Simulation summary

DFT (r2SCAN) run on RuNiAl2 (P4/mmm, No. 123) finished: unit cell volume = 50.33 Å³, number of atoms in the cell = 4, volume per atom = 12.58 Å³
LAK run on SrNbPS2 (P4/mmm, No. 123) finished: unit cell volume (Z = 1) = 117.6 Å³
DFT (PBEsol) run on CdIn2GeO6 (P-6m2, No. 187) finished: unit cell volume (10 atoms) = 130.0 Å³, volume per atom = 13.00 Å³
hybrid DFT (HSE06) run on GaAl2BSb4 (Pm, No. 6) finished: unit cell volume (Z = 1) = 208.4 Å³
HSEsol run on SrPb7Al16Te32 (I422) finished: unit cell volume = 3489 Å³, number of atoms in the cell = 112
DFT (r2SCAN) run on CoTiVO4 (Cm) finished: unit cell volume (14 atoms) = 144.7 Å³
r²SCAN+U run on Cu11Ta6O26 (P-1, No. 2) finished: unit cell volume = 512.1 Å³, number of formula units Z = 1
DFT (PBEsol) run on Co2AlSi2 (P-3m1, No. 164) finished: unit cell volume = 60.21 Å³, number of formula units Z = 1, volume per atom = 12.04 Å³
hybrid DFT (HSE06) run on YAuS2 (P6_3/mmc, No. 194) finished: unit cell volume (8 atoms) = 215.4 Å³, volume per atom = 26.92 Å³
rev-vdW-DF2 run on Ge3C5 (Cm, No. 8) finished: unit cell volume = 204.0 Å³, number of atoms in the cell = 16, volume per atom = 12.75 Å³
WC run on Al3Ga3As2P4 (Cm, No. 8) finished: unit cell volume (24 atoms) = 514.3 Å³
DFT (r2SCAN) run on CaH2 (Fm-3m) finished: unit cell volume = 158.8 Å³, number of formula units Z = 4
DFT (r2SCAN) run on rock salt cesium iodide finished: unit cell volume (Z = 4) = 473.7 Å³
DFT (PBEsol) run on CsKH2Br4 (I422) finished: unit cell volume = 493.8 Å³, number of formula units Z = 2
DFT (PBEsol) run on NiCuIn4 (I422, No. 97) finished: unit cell volume = 221.9 Å³, number of atoms in the cell = 12
DFT (PBE) run on CsOs2O6 (Fd-3m) finished: unit cell volume (72 atoms) = 1086 Å³
r²SCAN+rVV10 run on Y2CClF (R3m, No. 160) finished: unit cell volume (hexagonal axes) = 271.2 Å³, number of atoms in the cell = 15, volume per atom = 18.08 Å³
DFT (PBEsol) run on SnSi2Ge3 (I-4m2, No. 119) finished: unit cell volume (12 atoms) = 283.0 Å³
DFT (r2SCAN) run on MgHfNiCu (F-43m, No. 216) finished: unit cell volume = 242.6 Å³, number of atoms in the cell = 16
PET-OMAD-S (machine-learned potential) run on PdAl2Se4 (I-42m, No. 121) finished: unit cell volume = 318.6 Å³, number of formula units Z = 2
DFT (LDA) run on cubic Th3P4-type titanium(IV) nitride finished: unit cell volume (Z = 4) = 236.8 Å³
PET-MAD-S 1.6 (machine-learned potential) run on ZrTiN2 (P4/mmm, No. 123) finished: unit cell volume = 43.99 Å³, number of formula units Z = 1, volume per atom = 11.00 Å³
PET-OMAD-S (machine-learned potential) run on Hf2VN3 (P-3m1, No. 164) finished: unit cell volume = 62.54 Å³, number of formula units Z = 1
DFT (PBEsol) run on Mg2Zn3CdSe4Te2 (Cm, No. 8) finished: unit cell volume = 636.0 Å³, number of formula units Z = 2
r²SCAN+U run on LiFeAsO4 (I212121) finished: unit cell volume (28 atoms) = 369.0 Å³
DFT (PBEsol) run on Li2AgF6 (P4_2/mnm, No. 136) finished: unit cell volume (Z = 2) = 201.3 Å³
DFT (r2SCAN) run on PbSi2C3 (P3m1) finished: unit cell volume (6 atoms) = 76.63 Å³
PET-OMat-S (machine-learned potential) run on Sc2SbSe (R-3m, No. 166) finished: unit cell volume (hexagonal axes) = 275.6 Å³, number of formula units Z = 3
DFT (r2SCAN) run on ZrSiSb (P4/nmm) finished: unit cell volume = 122.3 Å³, number of atoms in the cell = 6, volume per atom = 20.38 Å³
DFT (LDA) run on MgCd2S2Se (P3m1, No. 156) finished: unit cell volume (6 atoms) = 148.5 Å³, volume per atom = 24.74 Å³
GFN1-xTB (tight binding) run on Sn2PbSiGe4 (Pm) finished: unit cell volume (Z = 1) = 221.9 Å³
DFT (PBE) run on LaAl2ScO6 (P3m1) finished: unit cell volume (10 atoms) = 115.5 Å³, volume per atom = 11.55 Å³